{"compound": "sodium antimony disulfide", "space_group": "Pm, #6", "method": "WC", "unit cell volume (4 atoms) [Å³]": 92.59}
{"compound": "LiHN2O6", "space_group": "R32, #155", "method": "PBE+D3", "unit cell volume (hexagonal axes) [Å³]": 284.5, "number of atoms in the cell": 30}